Computed values

Compound & Symmetry & Functional & Result \\
\hline
rutile ZnF$_{2}$ & P4$_{2}$/mnm & HSE06+D3 & conventional cell volume (Z = 2) 69.30 Å³; volume per atom 11.55 Å³ \\
RbTlSr$_{2}$TiNb$_{2}$O$_{10}$ & Cc & DFT-r2SCAN & conventional cell volume 972.4 Å³; number of atoms in the cell 68 \\
ordered GaTe$_{0.25}$Se$_{0.5}$S$_{0.25}$ & Cm & DFT (LDA) & conventional cell volume 385.0 Å³; number of atoms in the cell 16 \\
PtTe & R$\bar{3}$m & SCAN+rVV10 & conventional cell volume (hexagonal axes, Z = 6) 268.6 Å³ \\